DFT results

compound & symmetry & method & result \\
\hline
Zn2CsGeP3 & Ama2 & r2SCAN & unit cell volume (28 atoms) 630.6 Å³ \\
Cu2Ru3 & R-3m & r2SCAN & unit cell volume (hexagonal axes, 15 atoms) 195.2 Å³; volume per atom 13.02 Å³ \\
Mo3CaP & R-3m & r2SCAN & unit cell volume (hexagonal axes, Z = 30) 2832 Å³ \\
AuPd3Hf2 & P4mm & r2SCAN & unit cell volume 103.1 Å³; number of formula units Z 1; volume per atom 17.18 Å³ \\
SnIrHf & Pnma & SevenNet-l3i5 (machine-learned potential) & unit cell volume 238.0 Å³; number of formula units Z 4 \\
Pb3Te2Br2 & C2/m & MS1 & unit cell volume 536.8 Å³; number of formula units Z 2 \\
AgCsO & I4/mmm & CHGNet 0.3.0 (machine-learned potential) & unit cell volume (Z = 8) 676.8 Å³ \\
MgCa4Te2S3 & Imm2 & LDA & unit cell volume 488.2 Å³; number of atoms in the cell 20 \\